formula & space group & method & ΔE_f [eV atom⁻¹] \\
\hline
Sr2Sc2Bi2S & I4/mmm & r²SCAN+rVV10 & -1.29 \\
Sc6Fe2Si & Immm, orthorhombic & DFT-r2SCAN & -0.20 \\